DFT results

Formula; Symmetry; Theory; Result
Sc3CBi; #221; DFT-r2SCAN; "cell volume 94.85 Å³; number of atoms in the cell 5; volume per atom 18.97 Å³"
orthorhombic CaTiO3; Pnma; PBE0; "unit cell volume 221.4 Å³; number of formula units Z 4"
Sr2MgAlIn2 intermetallic; #1; r²SCAN+D3(BJ); "unit cell volume 169.9 Å³; number of atoms in the cell 6"
Cs4RbAuO2Se; #123; DFT-PBEsol; "unit cell volume (9 atoms) 315.4 Å³; volume per atom 35.05 Å³"
Ge3SeTe2; P3m1; DFT-PBEsol; "unit-cell volume 147.9 Å³; number of formula units Z 1"
NaCrO2; C2/m; DFT-PBEsol; "unit-cell volume (Z = 2) 79.96 Å³; volume per atom 9.995 Å³"
Ge2ScBiSeTe4; #8; r²SCAN+rVV10; cell volume (18 atoms) 538.2 Å³
CuAuIn4 intermetallic; #123; DFT-PBEsol; "cell volume V 131.0 Å³; number of atoms in the cell 6"
W4Zn3 intermetallic; #69; DFT-r2SCAN; "unit cell volume 426.4 Å³; number of formula units Z 4"
BaTiS3 (barium titanium sulfide); #99; HISS; unit cell volume (Z = 1) 111.3 Å³
TaWNbRu; F-43m; AM05; cell volume (Z = 4) 253.5 Å³
TaNb2Ni2Al7 intermetallic; #8; DFT-PBEsol; "conventional cell volume (24 atoms) 358.0 Å³; volume per atom 14.92 Å³"
Sb2Te3; #167; DFT-HSE06; "cell volume V (hexagonal axes) 1078 Å³; number of formula units Z 6"
SrCaBiI; R-3m; r²SCAN+rVV10; "unit cell volume (hexagonal axes) 970.8 Å³; number of formula units Z 6"
MgCd3 intermetallic; #187; PET-OMat-S (machine-learned potential); "unit-cell volume 89.10 Å³; number of formula units Z 1"
Hf2O3Te; #54; r²SCAN+rVV10; "volume of the unit cell 363.8 Å³; number of atoms in the cell 24"